Simulation summary

BaSr3Li4Sb4 in C2/m, No. 12 was studied in PET-OMat-S (machine-learned potential), where its shear modulus (Hill average) equals 24.17 GPa, its Young's modulus (Hill average) equals 57.70 GPa, its Poisson's ratio (Hill average) equals 0.194, its longitudinal speed of sound in a polycrystal equals 3.840 km/s, its transverse speed of sound in a polycrystal equals 2.367 km/s and its elastic Debye temperature equals 252.1 K. Within r²SCAN, TiPt9In2 in P4/mmm, No. 123 is found to have a states at the Fermi level per eV per atom of its element (Ti 3d) of 0.23, a states at the Fermi level per eV per atom of its element (Pt 5d) of 0.68, a states at the Fermi level per eV per atom of its element (In 5s) of 0.055 and a states at the Fermi level per eV per atom of its element (In 5p) of 0.057. Within SevenNet-l3i5+D3(BJ) (machine-learned potential), LiSeO3F in C2/m, No. 12 (with the lattice vectors of LiSO3F) is found to have a lowest optical phonon at the zone centre (negative if imaginary) of 52.83 cm⁻¹. Sc4Mo2Ga3C3 in C2/c was studied in r²SCAN, where its states at the Fermi level per eV per atom of its element (Sc 3d) equals 0.42, its states at the Fermi level per eV per atom of its element (Mo 4d) equals 0.75, its states at the Fermi level per eV per atom of its element (Ga 4s) equals 0.033, its states at the Fermi level per eV per atom of its element (Ga 4p) equals 0.23 and its states at the Fermi level per eV per atom of its element (C 2p) equals 0.13. Within r²SCAN, NbMoPt4 in Pmmm, No. 47 is found to have an elastic constant (C11) of 474 GPa, an elastic constant (C12) of 223 GPa, an elastic constant (C13) of 126 GPa, an elastic constant (C22) of 423 GPa, an elastic constant (C23) of 224 GPa and an elastic constant (C33) of 480 GPa. sudovikovite (PtSe2) (wavelength: 633, thickness: 10) was studied in r²SCAN, where its share of sunlight that a flat surface absorbs equals 49 %, its transmittance of daylight through a film 10 nm thick equals 23 %, its width of the hyperbolic range of photon energy equals 0.00 eV and its contrast of the reflectance between polarisations at 633 nm equals 16 points. Within r²SCAN+rVV10, CsGaS2-mC16 in C2/c is found to have a density of 3.67 g/cm³, an energy above competing phases of 26 meV/atom and a cohesive energy of 3.75 eV/atom. Within r²SCAN+rVV10 shifted to the HSE06 gap, K2AgLaBr6 in P2_1/c, No. 14 is found to have a refractive index at 589 nm (at 25° from a) of 1.86, a refractive index at 589 nm (at 57° from c) of 1.87 and a refractive index at 589 nm (along b) of 1.87. Ta2Mn3Be in R-3m, No. 166 was studied in HSE06, where its lowest optical phonon at the zone centre (negative if imaginary) equals 115.2 cm⁻¹. CrRhAs in P-62m, No. 189 was studied in r²SCAN, where its vibrational free energy (50 K) equals 31 meV/atom, its vibrational free energy (100 K) equals 28 meV/atom, its vibrational free energy (200 K) equals 10 meV/atom, its vibrational free energy (298 K) equals -19 meV/atom, its vibrational free energy (600 K) equals -150 meV/atom and its vibrational free energy (1000 K) equals -383 meV/atom. Y4HfP5 in I4/mmm was studied in r²SCAN, where its daylight through a 10 nm film equals 38 %, its width of hyperbolic range equals 0.00 eV and its mean interband ε2 from 800 to 2500 nm equals 3.4. KNa5H6 in C2/m was studied in r²SCAN + SOC, where its valence spin splitting equals 0.00 meV, its valence spin splitting coefficient α equals 0.00 eV Å, its conduction spin splitting equals 0.00 meV and its conduction spin splitting coefficient α equals 0.00 eV Å.